First-principles data

At the SevenNet-l3i5 (machine-learned potential) level, MoReP2 [P-3m1] shows a volume of the conventional unit cell of 57.76 Å³, a number of atoms in the cell of 4 and a volume per atom of 14.44 Å³.

At the r²SCAN level, orthorhombic RbTi2O2F5 [Pmm2] shows a volume of the conventional unit cell of 151.9 Å³ and a number of atoms in the cell of 10.

At the r2SCAN+rVV10 level, rhombohedral Bi3InTe6 [R3m] shows a volume of the conventional unit cell (hexagonal axes, Z = 3) of 1078 Å³ and a volume per atom of 35.93 Å³.

At the HSE06 level, Ca4ZnO5 [I4] shows a volume of the conventional unit cell (20 atoms) of 261.2 Å³ and a volume per atom of 13.06 Å³.

At the r²SCAN level, tetragonal Cs2CdPtCl6 [I4/mmm] shows a volume of the conventional unit cell (Z = 2) of 599.4 Å³ and a volume per atom of 29.97 Å³.

According to PBEsol, Co2Ni7PtPd2 [I4mm] has a volume of the conventional unit cell of 278.0 Å³ and a number of atoms in the cell of 24.

According to PET-MAD-S 1.6+D3(BJ) (machine-learned potential), trigonal MgZnO2 [P3m1] has a volume of the conventional unit cell of 46.62 Å³ and a number of formula units Z of 1.

According to r2SCAN+rVV10, tetragonal Y2Sc2ZrP3 [I4mm] has a volume of the conventional unit cell (Z = 4) of 653.1 Å³.

According to HSE06, trigonal Al2TeO6 [P-31m] has a volume of the conventional unit cell (9 atoms) of 82.80 Å³.

At the r²SCAN level, orthorhombic Ba3InGaSn2 [Imm2] shows a volume of the conventional unit cell of 515.1 Å³ and a number of formula units Z of 2.

According to MACE-MPA-0 (machine-learned potential), Ti4PdPtNi2Si4 [Pm] has a volume of the conventional unit cell of 189.3 Å³ and a number of atoms in the cell of 12.

At the r²SCAN level, tetragonal Ti2MnCoPt2Ga2 [P-4m2] shows a volume of the conventional unit cell of 114.7 Å³ and a number of atoms in the cell of 8.

At the PET-OMat-S (machine-learned potential) level, Cu2GeS3 [Imm2] shows a volume of the conventional unit cell (Z = 2) of 225.7 Å³.

At the PBEsol level, trigonal Cs3BiSbBr9 [P3m1] shows a volume of the conventional unit cell (Z = 1) of 524.1 Å³.

According to r2SCAN+rVV10, monoclinic Bi8PtGe7Se20 [Cm] has a volume of the conventional unit cell (Z = 2) of 1855 Å³.

According to PBEsol, NaCl-type CdTe (remark: doubtful) has a volume of the conventional unit cell of 214.2 Å³, a number of formula units Z of 4 and a volume per atom of 26.78 Å³.

At the r2SCAN+rVV10 level, LaAu3Si2 [C2/m] shows a volume of the conventional unit cell (24 atoms) of 467.0 Å³.

At the r2SCAN+rVV10 level, monoclinic Li2PbZnO4 [P2/m] shows a volume of the conventional unit cell (Z = 1) of 83.44 Å³ and a volume per atom of 10.43 Å³.

At the r²SCAN level, monoclinic NaAlMo2O8 [C2/c] shows a volume of the conventional unit cell of 671.5 Å³, a number of formula units Z of 4 and a volume per atom of 13.99 Å³.

According to PBE, CuPt-ordered InSb0.5As0.5 has a volume of the conventional unit cell (hexagonal axes) of 396.5 Å³ and a number of atoms in the cell of 12.

At the PET-OMat-S+D3(BJ) (machine-learned potential) level, hexagonal WMoS2Se2 [P-6m2] shows a volume of the conventional unit cell of 111.8 Å³ and a number of formula units Z of 1.

At the AM05 level, tetragonal Mg4NPCl2 [I-4m2] shows a volume of the conventional unit cell (Z = 2) of 279.0 Å³.

According to r²SCAN, SrCd2P2 [P-3m1] has a volume of the conventional unit cell (5 atoms) of 119.9 Å³ and a volume per atom of 23.99 Å³.

According to MACE-MPA-0 (machine-learned potential), MgY2O4 [Cmce] has a volume of the conventional unit cell of 354.3 Å³, a number of atoms in the cell of 28 and a volume per atom of 12.65 Å³.

According to r²SCAN, hexagonal La3Sb2Te [P63/mmc] has a volume of the conventional unit cell of 423.8 Å³ and a number of atoms in the cell of 12.

At the SevenNet-0 (machine-learned potential) level, cubic TiCo2Be [Fm-3m] shows a volume of the conventional unit cell (16 atoms) of 174.9 Å³.

At the PBEsol level, orthorhombic HfTa4 [Fmmm] shows a volume of the conventional unit cell of 365.8 Å³ and a number of atoms in the cell of 20.

According to r²SCAN, orthorhombic IrPt3Cu4As [Amm2] has a volume of the conventional unit cell (Z = 2) of 251.5 Å³.

At the PET-OMAD-S (machine-learned potential) level, Si3GeC4 [P-43m] shows a volume of the conventional unit cell (8 atoms) of 85.70 Å³ and a volume per atom of 10.71 Å³.

According to r2SCAN+rVV10, monoclinic InSnTe3 [C2/m] has a volume of the conventional unit cell (20 atoms) of 651.2 Å³ and a volume per atom of 32.56 Å³.

At the PET-OMat-S+D3(BJ) (machine-learned potential) level, monoclinic SbSeCl [P21/m] shows a volume of the conventional unit cell (Z = 2) of 168.9 Å³ and a volume per atom of 28.15 Å³.

At the r2SCAN50 level, rhombohedral SbInO3 [R3c] (remark: doubtful) shows a volume of the conventional unit cell (hexagonal axes, 30 atoms) of 455.8 Å³.